Computed values

At the r2SCAN level, Nb3C2N (space group P63/mmc) shows a volume of the conventional unit cell (Z = 2) of 134.4 Å³ and a volume per atom of 11.20 Å³.
At the MACE-MPA-0 (machine-learned potential) level, neodymium copper oxide (space group I4/mmm, #139) shows a unit-cell volume (14 atoms) of 195.3 Å³.
At the r2SCAN level, LiTlHfSe3 (space group Cmcm, #63) shows a unit cell volume of 586.8 Å³ and a number of atoms in the cell of 24.
According to PBEsol, CuAgIn2S4 (space group I-4, #82) has a volume of the unit cell of 356.0 Å³ and a number of formula units Z of 2.
According to r2SCAN+rVV10, Pb2InGaTe5 (space group Pbca, #61) has a volume of the conventional unit cell (72 atoms) of 2535 Å³.
According to PBEsol, Ti5Ga (space group Cmmm, #65) has a unit cell volume (Z = 2) of 192.5 Å³.
At the HSE06 level, Sc2O3 (space group R-3c) shows a cell volume (hexagonal axes, Z = 6) of 348.9 Å³.
At the r2SCAN level, Ba2OF2 (space group Ibam) shows a unit-cell volume of 442.6 Å³ and a number of atoms in the cell of 20.